With r2SCAN, we obtain for Pt8Ge2B (C2/m) an electrons per atom (filled shells, Pt 5d) of 9.0, a band centre from the Fermi level (filled shells, Pt 5d) of -3.51 eV, an electrons per atom (filled shells, Ge 4s) of 1.4, a band centre from the Fermi level (filled shells, Ge 4s) of -10.02 eV, an electrons per atom (filled shells, Ge 4p) of 2.7 and a band centre from the Fermi level (filled shells, Ge 4p) of -5.28 eV.
With r2SCAN+rVV10, we obtain for ScCuCs$_{2}$Cl$_{6}$ (No. 225) a mean Bader charge (Cs) of 0.87 e, a mean Bader charge (Cu) of 0.75 e, a mean Bader charge (Sc) of 1.99 e and a mean Bader charge (Cl) of -0.74 e.